With r2SCAN, we obtain for BaIn₂O₄ (Fd3̄m) a volume of the conventional unit cell (56 atoms) of 903.4 Å³. Calculations on alumohydrocalcite (CaAl₂(CO₃)₂(OH)₄·4H₂O) with r²SCAN+rVV10 yield a unit cell volume (62 atoms) of 507.8 Å³ and a volume per atom of 8.190 Å³. Calculations on wurtzite AlSb (P63mc) with PBEsol yield a unit cell volume of 117.3 Å³ and a number of atoms in the cell of 4. With PET-OMat-S (machine-learned potential), we obtain for YNi₃Zn₂ (Cmmm) a unit-cell volume of 176.1 Å³, a number of atoms in the cell of 12 and a volume per atom of 14.67 Å³. With r²SCAN+SOC, we obtain for LiMgSc₂Pt₂ (P1̄) a cell volume (Z = 1) of 106.2 Å³ and a volume per atom of 17.69 Å³. With HSE06, we obtain for Mg2Sc2Au3Zn (P-4m2) a cell volume of 147.1 Å³ and a number of formula units Z of 1. With MS-PBEl, we obtain for Ca₂CdZnSe₄ (R3m) a unit cell volume (hexagonal axes) of 755.2 Å³ and a number of formula units Z of 3. Calculations on Li₄RhH₄ (I4/m) with PBEsol yield a cell volume V of 158.9 Å³ and a number of formula units Z of 2. With r2SCAN, we obtain for Sr2PtGa3 (P-6m2) a conventional cell volume (6 atoms) of 150.4 Å³. Calculations on bct tin (I4/mmm) with PET-OMat-S (machine-learned potential) yield a conventional cell volume (2 atoms) of 55.55 Å³. With rev-vdW-DF2, we obtain for monoclinic tantalum ditelluride (C2/m) a unit cell volume (Z = 6) of 474.7 Å³. With r2SCAN, we obtain for Ce₂Ni₂Sn (Immm) a unit-cell volume (Z = 2) of 211.2 Å³. With r²SCAN+U, we obtain for Ni3Mo2O8(TeO3) (C2/m) a unit cell volume of 825.5 Å³ and a number of formula units Z of 4. With r2SCAN, we obtain for PbMg₄Te₂Se₃ (Cm) a cell volume (Z = 2) of 621.9 Å³ and a volume per atom of 31.09 Å³. Calculations on hcp ruthenium with GFN1-xTB (tight binding) yield a unit cell volume (2 atoms) of 28.12 Å³. With PBEsol, we obtain for GaAl3P3Sb (R3m) a conventional cell volume (hexagonal axes, 24 atoms) of 535.7 Å³. Calculations on Cd3Pr (R-3m) with PET-OMat-S (machine-learned potential) yield a volume of the unit cell (hexagonal axes, Z = 3) of 299.0 Å³. With HSE06, we obtain for CaLaAlO₄ (I4mm) a cell volume of 168.1 Å³, a number of atoms in the cell of 14 and a volume per atom of 12.01 Å³. Calculations on HgZn₂Pb (F4̄3m) with PBEsol yield a conventional cell volume (Z = 4) of 341.1 Å³. Calculations on MgCd₂ZnS₄ (Pm) with PBE0-1/3 yield a cell volume of 185.1 Å³ and a number of atoms in the cell of 8. With r2SCAN, we obtain for Li₂Ti₂VN₅ (Cmc2₁) a cell volume V of 427.6 Å³ and a number of atoms in the cell of 40. With PBEsol, we obtain for Y₆Tl₂SiC (Fm3̄m) a conventional cell volume of 1045 Å³ and a number of formula units Z of 4. With PET-OMat-S (machine-learned potential), we obtain for TiGeSi (Fdd2) a volume of the conventional unit cell (Z = 8) of 364.1 Å³. With PBE, we obtain for titanium orthosilicate (Cmmm) a cell volume of 112.3 Å³ and a number of atoms in the cell of 12.